We ran r²SCAN+rVV10 shifted to the HSE06 gap on ZnIn2SnAs4 (I-42m) and found that its n(E ⊥ c) at 589 nm is 4.09 and its refractive index along the c axis at 589 nm is 4.07.
We ran r²SCAN shifted to the HSE06 gap on trigonal Fr3O8RbTe2 (P-3m1) and found that its n(E ⊥ c) at 589 nm is 1.70 and its refractive index along the c axis at 589 nm is 1.74.